trigonal Zn3Fe2 (P-3m1) / r2SCAN meta-GGA / conventional cell volume (Z = 1): 73.51 Å³ / volume per atom: 14.70 Å³
monoclinic TeSeI2 (Cm) / r2SCAN+rVV10 / unit cell volume: 298.3 Å³ / number of atoms in the cell: 8